Computed values

formula  symmetry  method  remark  result
Sr2CuPdAl6  Amm2  DFT-PBEsol  -  unit cell volume 403.1 Å³; number of atoms in the cell 20
PCl3  P63  r²SCAN+D3(BJ)  doubtful  unit cell volume (Z = 2) 231.4 Å³
LaRhGe  P-6m2  PET-OMat-S (machine-learned potential)  -  unit cell volume (3 atoms) 68.43 Å³
Hg4SeS3  P-43m  DFT-PBEsol  -  cell volume V 210.9 Å³; number of formula units Z 1; volume per atom 26.37 Å³
CuHf2Bi3  P-4m2  OFR2  -  volume of the unit cell (6 atoms) 137.3 Å³
K2PtC2  P-3m1  DFT-HSE06  -  conventional cell volume (Z = 1) 121.1 Å³
SrMg5  P6/mmm  LDA+U  -  cell volume V 157.6 Å³; number of formula units Z 1
CuGa2PS2  I-4m2  PET-OMAD-S (machine-learned potential)  -  unit cell volume (Z = 2) 226.7 Å³
CrRh3  Pm-3m  DFT-r2SCAN  -  conventional cell volume 54.31 Å³; number of atoms in the cell 4; volume per atom 13.58 Å³
Ta3Si3C5  Cm  DFT-PBEsol  -  unit cell volume 230.7 Å³; number of atoms in the cell 22
Sn2SSe  Amm2  rev-vdW-DF2  -  unit cell volume 203.9 Å³; number of atoms in the cell 8
Ta3W2Nb  P4/mmm  SevenNet-l3i5 (machine-learned potential)  -  conventional cell volume 104.6 Å³; number of atoms in the cell 6; volume per atom 17.43 Å³